First-principles data

## Ca3SiO (Pnma, #62)
r2SCAN+rVV10 results
unit cell volume (20 atoms): 411.2 Å³

## CdAl2Co4Mn (Pmmm, #47)
PBEsol results
unit cell volume: 95.78 Å³
number of atoms in the cell: 8

## AgPdSr (Imma, #74)
HSE12 results
unit cell volume (12 atoms): 267.5 Å³

## full-Heusler Pd2LiGe
PBEsol results
unit cell volume: 214.7 Å³
number of atoms in the cell: 16
volume per atom: 13.42 Å³

## GdCOB (Cm, #8)
HSE06 results
unit cell volume: 452.5 Å³
number of atoms in the cell: 36

## Co3ZrSi7 (R-3c, #167)
PBE results
unit cell volume (hexagonal axes, 66 atoms): 861.3 Å³
volume per atom: 13.05 Å³

## Zn2Sb2O7 (Fd-3m, #227)
r2SCAN results
unit cell volume: 1018 Å³
number of atoms in the cell: 88

## LaIr3 (Pm-3m)
PBE results
unit cell volume: 71.60 Å³
number of atoms in the cell: 4

## CoLaGe2 (Cmcm, #63)
r2SCAN results
unit cell volume: 310.4 Å³
number of formula units Z: 4

## Pd4MgSc2Y (R-3m, #166)
r2SCAN results
unit cell volume (hexagonal axes, 24 atoms): 439.4 Å³

## Fe2TaHf (P4/mmm, #123)
r2SCAN results
unit cell volume (4 atoms): 59.40 Å³

## MgGaSe2I (P2/m)
PET-OMat-S+D3(BJ) (machine-learned potential) results
unit cell volume: 135.4 Å³
number of atoms in the cell: 5
volume per atom: 27.08 Å³